r²SCAN predicts that tetragonal Cu3Zr4P8 [P-4m2, #115] has an elastic constant (C11) of 248 GPa, an elastic constant (C12) of 77.9 GPa, an elastic constant (C13) of 94.6 GPa, an elastic constant (C33) of 201 GPa, an elastic constant (C44) of 75.5 GPa and an elastic constant (C66) of 80.6 GPa. r²SCAN gives zircon-type VLaO4 an elastic constant (C11) of 198 GPa, an elastic constant (C12) of 36.7 GPa, an elastic constant (C13) of 78.1 GPa, an elastic constant (C33) of 294 GPa, an elastic constant (C44) of 36.2 GPa and an elastic constant (C66) of 6.1 GPa. r²SCAN gives olivine-type SnMg2S4 an elastic constant (C11) of 87.5 GPa, an elastic constant (C12) of 35.7 GPa, an elastic constant (C13) of 30.4 GPa, an elastic constant (C22) of 88.1 GPa, an elastic constant (C23) of 29.4 GPa and an elastic constant (C33) of 137 GPa. r²SCAN predicts that orthorhombic Ni2Hf2Si3 [Cmcm, #63] has an elastic constant (C44) of 99.7 GPa, an elastic constant (C55) of 133 GPa and an elastic constant (C66) of 93.8 GPa. r²SCAN predicts that monoclinic AlGaZnAg3 [P2_1/m, #11] has an elastic constant (C44) of 24.8 GPa, an elastic constant (C55) of 36.4 GPa, an elastic constant (C66) of 6.2 GPa, an elastic constant (C15) of -13.9 GPa, an elastic constant (C25) of 8.8 GPa and an elastic constant (C35) of -4.8 GPa. r²SCAN gives La3Cu2Zn [P4/mmm] an elastic constant (C11) of 79.7 GPa, an elastic constant (C12) of 41.0 GPa, an elastic constant (C13) of 42.1 GPa, an elastic constant (C33) of 77.1 GPa, an elastic constant (C44) of 24.4 GPa and an elastic constant (C66) of 27.9 GPa. r²SCAN gives SrMgSn [P63mc] an elastic constant (C11) of 87.2 GPa, an elastic constant (C12) of 22.9 GPa, an elastic constant (C13) of 22.5 GPa, an elastic constant (C33) of 38.7 GPa and an elastic constant (C44) of 37.1 GPa. r²SCAN predicts that triclinic CaBiO5P [P-1, #2] has an elastic constant (C45) of 25.1 GPa, an elastic constant (C46) of 6.6 GPa and an elastic constant (C56) of 8.3 GPa. r²SCAN predicts that monoclinic CuCa2P2 [C2/m, #12] has an elastic constant (C46) of -8.1 GPa. r²SCAN+U+rVV10 predicts that quadruple perovskite MnBi2Cs4Cl12 has an elastic constant (C11) of 33.2 GPa, an elastic constant (C12) of 12.8 GPa, an elastic constant (C13) of 13.6 GPa, an elastic constant (C33) of 36.4 GPa, an elastic constant (C44) of 10.3 GPa and an elastic constant (C14) of -0.3 GPa. r²SCAN predicts that monoclinic Mo3Ti4 [C2/m, #12] has an elastic constant (C11) of 237 GPa, an elastic constant (C12) of 149 GPa, an elastic constant (C13) of 126 GPa, an elastic constant (C22) of 222 GPa, an elastic constant (C23) of 114 GPa and an elastic constant (C33) of 266 GPa. r²SCAN predicts that Y3Mg2C [Cmmm] has an elastic constant (C44) of 13.4 GPa, an elastic constant (C55) of 38.1 GPa and an elastic constant (C66) of 41.4 GPa. r²SCAN gives La2Y3Ga4 [P21/c] an elastic constant (C11) of 98.3 GPa, an elastic constant (C12) of 49.4 GPa, an elastic constant (C13) of 37.5 GPa, an elastic constant (C22) of 95.8 GPa, an elastic constant (C23) of 40.3 GPa and an elastic constant (C33) of 91.3 GPa. r²SCAN predicts that Sr2CaAl2P4 [C2/m] has an elastic constant (C44) of 22.4 GPa, an elastic constant (C55) of 20.7 GPa, an elastic constant (C66) of 36.4 GPa, an elastic constant (C15) of 3.5 GPa, an elastic constant (C25) of -2.4 GPa and an elastic constant (C35) of 7.1 GPa. r²SCAN predicts that anorthite (Al2CaSi2O8) [P-1, #2] has an elastic constant (C45) of -10.0 GPa, an elastic constant (C46) of -8.3 GPa and an elastic constant (C56) of 1.4 GPa. r²SCAN gives monoclinic Zr2Sc3N4 [C2/m, #12] an elastic constant (C44) of 138 GPa, an elastic constant (C55) of 127 GPa, an elastic constant (C66) of 105 GPa, an elastic constant (C15) of 24.9 GPa, an elastic constant (C25) of 1.2 GPa and an elastic constant (C35) of 14.8 GPa. r²SCAN+rVV10 gives triclinic AuTlH2Cl8 [P-1, #2] an elastic constant (C24) of -1.1 GPa, an elastic constant (C25) of -0.4 GPa, an elastic constant (C26) of 0.0 GPa, an elastic constant (C34) of -0.5 GPa, an elastic constant (C35) of -2.4 GPa and an elastic constant (C36) of -2.0 GPa. r²SCAN predicts that monoclinic AlRu2Y2 [C2/c, #15] has an elastic constant (C44) of 40.8 GPa, an elastic constant (C55) of 43.0 GPa, an elastic constant (C66) of 39.5 GPa, an elastic constant (C15) of -22.3 GPa, an elastic constant (C25) of 3.8 GPa and an elastic constant (C35) of 0.0 GPa. r²SCAN+U predicts that monoclinic Ta3CeO9 [C2/m, #12] has an elastic constant (C11) of 368 GPa, an elastic constant (C12) of 55.2 GPa, an elastic constant (C13) of 167 GPa, an elastic constant (C22) of 431 GPa, an elastic constant (C23) of 109 GPa and an elastic constant (C33) of 345 GPa. r²SCAN+rVV10 predicts that tetragonal BiIn3Ba [I4mm, #107] (remark: elastically unstable) has an elastic constant (C11) of 36.7 GPa, an elastic constant (C12) of 42.1 GPa, an elastic constant (C13) of 32.0 GPa, an elastic constant (C33) of 52.8 GPa, an elastic constant (C44) of -2.0 GPa and an elastic constant (C66) of 10.9 GPa. r²SCAN gives orthorhombic ZnAs [Pbca, #61] an elastic constant (C11) of 125 GPa, an elastic constant (C12) of 47.8 GPa, an elastic constant (C13) of 42.1 GPa, an elastic constant (C22) of 146 GPa, an elastic constant (C23) of 37.6 GPa and an elastic constant (C33) of 130 GPa. r²SCAN gives tetragonal InPt9Zr2 [P4/mmm, #123] an elastic constant (C11) of 321 GPa, an elastic constant (C12) of 187 GPa, an elastic constant (C13) of 186 GPa, an elastic constant (C33) of 315 GPa, an elastic constant (C44) of 111 GPa and an elastic constant (C66) of 118 GPa. r²SCAN predicts that tetragonal Zn2ZrSc3 [P4/mmm, #123] has an elastic constant (C11) of 118 GPa, an elastic constant (C12) of 51.3 GPa, an elastic constant (C13) of 64.5 GPa, an elastic constant (C33) of 97.0 GPa, an elastic constant (C44) of 68.7 GPa and an elastic constant (C66) of 52.0 GPa. r²SCAN gives tetragonal Mg2Si [P4/nmm, #129] an elastic constant (C11) of 92.7 GPa, an elastic constant (C12) of 33.2 GPa, an elastic constant (C13) of 31.4 GPa, an elastic constant (C33) of 142 GPa, an elastic constant (C44) of 37.5 GPa and an elastic constant (C66) of 20.0 GPa. r²SCAN+rVV10 gives monoclinic AlIn2BiSe6 [C2/c, #15] an elastic constant (C44) of 4.1 GPa, an elastic constant (C55) of 14.1 GPa, an elastic constant (C66) of 10.6 GPa, an elastic constant (C15) of -3.4 GPa, an elastic constant (C25) of -2.9 GPa and an elastic constant (C35) of -5.0 GPa. r²SCAN predicts that Gd2Ge2O7 [P41212] has an elastic constant (C11) of 247 GPa, an elastic constant (C12) of 97.0 GPa, an elastic constant (C13) of 81.3 GPa, an elastic constant (C33) of 269 GPa, an elastic constant (C44) of 36.1 GPa and an elastic constant (C66) of 50.1 GPa. r²SCAN+rVV10 gives YInTe2 [P2/m] an elastic constant (C11) of 66.2 GPa, an elastic constant (C12) of 14.8 GPa, an elastic constant (C13) of 20.5 GPa, an elastic constant (C22) of 54.0 GPa, an elastic constant (C23) of 17.7 GPa and an elastic constant (C33) of 46.9 GPa. r²SCAN predicts that cubic Ga7InAs8 [F-43m, #216] has an elastic constant (C11) of 111 GPa, an elastic constant (C12) of 49.2 GPa and an elastic constant (C44) of 55.8 GPa. r²SCAN gives monoclinic Au2CoLa4 [C2/m, #12] an elastic constant (C44) of 12.3 GPa, an elastic constant (C55) of 19.0 GPa, an elastic constant (C66) of 14.6 GPa, an elastic constant (C15) of -1.9 GPa, an elastic constant (C25) of -2.1 GPa and an elastic constant (C35) of 5.1 GPa. r²SCAN+rVV10 predicts that monoclinic Y4AsTe2S [P2/m, #10] has an elastic constant (C11) of 139 GPa, an elastic constant (C12) of 37.7 GPa, an elastic constant (C13) of 54.9 GPa, an elastic constant (C22) of 139 GPa, an elastic constant (C23) of 55.0 GPa and an elastic constant (C33) of 125 GPa. r²SCAN predicts that Ca6MgGa5 [Cmmm] has an elastic constant (C55) of 43.3 GPa and an elastic constant (C66) of 11.2 GPa. r²SCAN gives tetragonal AlRh8 [I4/mmm, #139] an elastic constant (C11) of 446 GPa, an elastic constant (C12) of 137 GPa, an elastic constant (C13) of 196 GPa, an elastic constant (C33) of 387 GPa, an elastic constant (C44) of 156 GPa and an elastic constant (C66) of 80.1 GPa.